orthorhombic Ca3NbN3 [Cmcm] (600 K) was studied in DFT-r2SCAN, where its frequency at 50% cumulative lattice thermal conductivity equals 71 cm-1 and its frequency at 90% cumulative lattice thermal conductivity equals 228 cm-1. trigonal Na3Bi2Cl9 [P321] was studied in r2SCAN+rVV10 shifted to the HSE06 gap, where its static index of refraction (electronic only) equals 1.84, its optical permittivity ε_opt equals 3.40, its refractive index at a wavelength of 589 nm equals 1.91, its birefringence in the long-wavelength limit equals 0.037, its Δn(589 nm) equals 0.043 and its Abbe number equals 18. LaMgPd2Zn [I-4m2] (on the lattice of SrMgPd2Zn) was studied in DFT-PBEsol, where its D(E) averaged from about 0.2 eV below to about 0.2 eV above E_F equals 0.521 states/eV per atom, its unscreened plasma energy averaged over polarisation directions equals 4.853 eV, its ab-plane unscreened plasma frequency equals 5.059 eV, its Drude plasma energy ħω_p along the c axis equals 4.410 eV, its orientationally averaged ρλ figure of merit equals 13.41 10⁻¹⁶ Ω m² and its basal-plane resistivity scaling figure of merit (ρ_0λ) equals 12.40 10⁻¹⁶ Ω m². Within DFT-r2SCAN, orthorhombic Mg2RuZn [Imm2] is found to have an orbital-resolved DOS at E_F for Ru 4d (eV⁻¹ per Ru atom) of 0.75 and an orbital-resolved DOS at E_F for Zn 3d (eV⁻¹ per Zn atom) of 0.009.